Computed values

crystal & case & functional & remark & result \\
\hline
amorphous Si2N2O & interstitial Ca, mean over sites & HSE & this method missed its lab check in oxides; a learned potential made the glass; only 2 of 6 sites gave a value & vertical level above valence band (charge +2 to +1) 3.74 eV; vertical level below conduction band (charge +2 to +1) 0.93 eV \\
amorphous Nb$_{28.57}$O$_{71.43}$ & substitutional Al on the Nb site, averaged over sites & HSE & this method missed its lab check; a learned potential made the glass & vertical level above valence band (charge -1 to -2) 3.19 eV; vertical level below conduction band (charge -1 to -2) 1.12 eV \\
amorphous Zn$_{20}$Sn$_{20}$O$_{60}$ & O monovacancy, averaged over sites & HSE & this method missed its lab check; a learned potential made the glass; only 3 of 6 sites gave a value; often inside a band & vertical level above valence band (charge +1 to 0) 2.96 eV; vertical level below conduction band (charge +1 to 0) -0.40 eV \\
amorphous Zr2Al2O7 & interstitial C, mean over sites & HSE & this method missed its lab check; a learned potential made the glass; often inside a band & vertical level above valence band (charge +2 to +3) -0.34 eV; vertical level below conduction band (charge +2 to +3) 5.63 eV \\
amorphous Al$_{40}$O$_{60}$ & Zn interstitial, averaged over sites & HSE & this method missed its lab check; a learned potential made the glass; only 1 of 6 sites gave a value & vertical level above valence band (charge +2 to +1) 4.62 eV; vertical level below conduction band (charge +2 to +1) 0.82 eV \\
amorphous Si$_{42.86}$N$_{57.14}$ (at.%) & substitutional Bi on the Si site, averaged over sites & HSE & this method missed its lab check in oxides; a learned potential made the glass & vertical level above valence band (charge +1 to 0) 1.76 eV; vertical level below conduction band (charge +1 to 0) 2.41 eV; vertical level above valence band (charge 0 to -1) 2.10 eV; vertical level below conduction band (charge 0 to -1) 2.07 eV; vertical level above valence band (charge -1 to 0) 0.69 eV; vertical level below conduction band (charge -1 to 0) 3.48 eV \\
amorphous Hf2Si2O5N2 & Ni on Si's site, mean over sites & HSE & this method missed its lab check in oxides; a learned potential made the glass & vertical level above valence band (charge -1 to -2) 2.94 eV; vertical level below conduction band (charge -1 to -2) 1.46 eV; vertical level above valence band (charge -2 to -1) 0.70 eV; vertical level below conduction band (charge -2 to -1) 3.70 eV; vertical level above valence band (charge -3 to -2) 2.55 eV; vertical level below conduction band (charge -3 to -2) 1.84 eV \\
amorphous Sc$_{40}$O$_{60}$ & substitutional Ga on the Sc site, averaged over sites & HSE & this method missed its lab check; a learned potential made the glass; only 3 of 6 sites gave a value & vertical level above valence band (charge -1 to -2) 5.53 eV; vertical level below conduction band (charge -1 to -2) -0.03 eV \\
amorphous La2Si2O7 & N on O's site, mean over sites & HSE & this method missed its lab check; a learned potential made the glass; only 2 of 6 sites gave a value & vertical level above valence band (charge +1 to 0) 2.94 eV; vertical level below conduction band (charge +1 to 0) 2.80 eV \\
InGaZnO glass (atomic ratio In:Ga:Zn:O = 14.3:14.3:14.3:57.1) & iron atom occupying an indium site, mean over sites & HSE & this method missed its lab check; a learned potential made the glass & vertical level above valence band (charge +1 to 0) 2.05 eV; vertical level below conduction band (charge +1 to 0) 0.64 eV; vertical level above valence band (charge -1 to 0) 1.92 eV; vertical level below conduction band (charge -1 to 0) 0.77 eV \\
amorphous Si4O5N2 & F on N's site, mean over sites & HSE & this method missed its lab check in oxides; a learned potential made the glass; HSE06 spreads holes too much in silica; only 2 of 6 sites gave a value & vertical level above valence band (charge +1 to +2) -0.22 eV; vertical level below conduction band (charge +1 to +2) 5.56 eV; vertical level above valence band (charge +1 to 0) 4.12 eV; vertical level below conduction band (charge +1 to 0) 1.22 eV \\
amorphous Ga2O3 & interstitial Ti, mean over sites & HSE & this method missed its lab check; a learned potential made the glass & vertical level above valence band (charge +2 to +3) 1.64 eV; vertical level below conduction band (charge +2 to +3) 2.08 eV; vertical level above valence band (charge +1 to +2) 2.18 eV; vertical level below conduction band (charge +1 to +2) 1.54 eV \\
amorphous Si$_{33.33}$O$_{66.67}$ & Ag interstitial, averaged over sites & HSE & this method missed its lab check; a learned potential made the glass; HSE06 spreads holes too much in silica & vertical level above valence band (charge 0 to -1) 7.43 eV; vertical level below conduction band (charge 0 to -1) 0.06 eV; vertical level above valence band (charge -1 to 0) 4.64 eV; vertical level below conduction band (charge -1 to 0) 2.86 eV \\
amorphous Ta2O5 & O vacancy, mean over sites & HSE & this method missed its lab check; a learned potential made the glass; only 3 of 12 sites gave a value & vertical level above valence band (charge +1 to 0) 4.89 eV; vertical level below conduction band (charge +1 to 0) 0.03 eV \\
amorphous Al$_{50}$N$_{50}$ & substitutional P on the Al site, averaged over sites & HSE & this method missed its lab check in oxides; a learned potential made the glass; only 3 of 6 sites gave a value & vertical level above valence band (charge -1 to 0) 1.16 eV; vertical level below conduction band (charge -1 to 0) 2.42 eV \\